formula; space group; method; remark; result
CsScS2; P6_3/mmc, hexagonal; DFT-PBEsol; -; "volume of the unit cell 198.4 Å³; number of atoms in the cell 8"
MgCuZn2; P6_3/mmc, hexagonal; DFT-r2SCAN; -; cell volume (8 atoms) 123.0 Å³
InAlBSb3; Cm, monoclinic; DFT-PBEsol; -; unit cell volume (Z = 2) 318.4 Å³
Pd; Fm-3m; DFT-PBEsol; -; "unit cell volume 58.44 Å³; number of atoms in the cell 4"
C6H8Cl6Cu2N4; P-1; r2SCAN+D3(BJ); not the ground state; "unit cell volume (Z = 1) 331.2 Å³; volume per atom 12.74 Å³"
La2GaScO6; R-3, rhombohedral; MACE-MPA-0 (machine-learned potential); -; volume of the conventional unit cell (hexagonal axes, 30 atoms) 383.1 Å³
Hf2TiCN2; Imm2, orthorhombic; DFT-PBE; -; "unit cell volume 136.4 Å³; number of formula units Z 2"
MoFe3; I4/mmm, tetragonal; EAM (force field); doubtful: it relaxed to a cell whose proportions differ from the given one's by over 8%; "cell volume (8 atoms) 100.1 Å³; volume per atom 12.51 Å³"